Computed values

* Y2PtZrO6 (space group C2/m): r2SCAN unit cell volume 270.0 Å³, number of atoms in the cell 20
* La2Cr2O3S2 (space group I4/mmm): r2SCAN unit cell volume (18 atoms) 295.7 Å³
* Sr3WO6 (space group P21/c): r2SCAN unit cell volume (Z = 2) 295.0 Å³
* CaScCu2Ge2 (space group P-3m1): r2SCAN unit cell volume 109.5 Å³, number of formula units Z 1, volume per atom 18.24 Å³